We ran r2SCAN+U on the silver iron indium oxide Ag2FeInO4 [No. 164] and found that its bandgap pressure coefficient αP is 8.7 meV/GPa, its computed band-gap deformation potential dE_g/d ln V is -1.14 eV, its computed change in the smallest direct energy gap per unit volumetric strain is -1.22 eV, its volume dependence of the magnetic moment, ∂ln m/∂ln V is 0.07 and its bulk modulus of elasticity is 131 GPa.
We ran PBEsol on the tantalum zinc silicide TaZnSi2 [No. 123] and found that its minimum optical phonon frequency ω_min at the Γ point (imaginary modes negative) is 69.85 1/cm.
We ran r2SCAN + SOC on BiKGeS3 [No. 11] and found that its bandgap (r2SCAN, SOC included) is 0.98 eV.
When the Nb-Ir-Al compound Nb2IrAl3 [No. 194] is calculated with r2SCAN, the shear modulus is 108 GPa, the Young's modulus (Y) is 271 GPa, the transverse contraction ratio is 0.26, the theoretical density is 8.22 g/cm3, the bulk modulus of elasticity is 186 GPa and the universal anisotropic index is 0.04.
We ran HSE06 + SOC on electrons in InCuTeS [No. 160] and found that its 900 K Seebeck coefficient when doped to 1e+18 carriers per cubic centimeter is -31 μV/K, its 900 K Seebeck coefficient when doped to 1e+19 carriers per cubic centimeter is -32 μV/K, its 900 K Seebeck coefficient when doped to 1e+20 carriers per cubic centimeter is -36 μV/K and its 900 K Seebeck coefficient when doped to 1e+21 carriers per cubic centimeter is -52 μV/K.
When the potassium iridium chloride KIrCl6 [No. 216] is calculated with r2SCAN+rVV10, the shortest Ir–Cl distance is 2.30 Å and the shortest K–Cl distance is 3.37 Å.
When Ca2VH6 [Fm-3m] is calculated with r2SCAN shifted to the HSE06 gap, the n∞ is 2.04, the ε∞ is 4.15, the n at 589 nm is 2.12, the Vd is 15, the photon energy at which the direct absorption coefficient reaches 1 μm⁻¹ is 3.32 eV and the computed E_onset − Eg is 0.31 eV.
We ran PBEsol on LiCrSe2 [R3m] and found that its electron effective mass m* is 0.62 m₀.
When the Hf-Zr-Ru-Ir compound HfZrRuIr [No. 216] is calculated with r2SCAN (remark: metallic, and in good metals electrons carry most of the heat), the bulk-to-shear modulus ratio is 3.34, the longitudinal wave speed cL is 4.52 km/s, the transverse speed of sound is 2.09 km/s, the vm is 2.36 km/s, the θ_Debye is 271 K and the κL,min is 0.72 W m⁻¹ K⁻¹.
We ran HSE06 on UCsOSe2 [No. 11] and found that its computed E_gap is 2.59 eV.
When V2Mn21C6 [P1] is calculated with r2SCAN, the shortest Mn–C distance is 2.04 Å, the nearest-neighbour spacing d(Mn–Mn) is 2.38 Å and the shortest V–Mn distance is 2.45 Å.
We ran r2SCAN+rVV10 with HSE06 band edges on Cl on O's site in TeO2 [C2/c] (remark: further charges may be stable) and found that its transition level ε(+1/-1) measured from the VBM is 2.30 eV and its transition level ε(+1/-1) measured down from the CBM is 1.47 eV.
We ran r2SCAN+rVV10 on the cubic lead telluride (111)/cubic aluminum phosphide (111)A interface, fit 2 and found that its separation work is 0.571 J/m2, its minimum distance across the interface d_min is 2.68 Å and its interfacial dipole shift is -0.259 eV.
We ran DD-RSH-CAM on a neutral Cd-on-Ba antisite in barium cadmium antimonide Ba2CdSb2 [No. 72] (30 atoms per supercell) and found that its computed widest DOS gap near the Fermi level EF is 0.682 eV and its computed energy gap between occupied and unoccupied states is 0.682 eV.
When ordered GaP0.2As0.6Sb0.2 [No. 160] is calculated with r2SCAN, the minimum optical phonon frequency ω_min at the Γ point (imaginary modes negative) is 40.63 1/cm.
We ran r2SCAN on the 119Sn Mössbauer spectrum of Ba-Au-Sn compound Ba3Au3Sn [No. 12] and found that its tin isomer shift referenced to SnO2 or CaSnO3 is 2.12 mm/s, its quadrupole splitting (QS) at the Sn site is -1.10 mm/s, its Sn-site Vzz is 11.6 ×10²¹ V/m² and its asymmetry parameter of the electric field gradient at Sn is 0.97.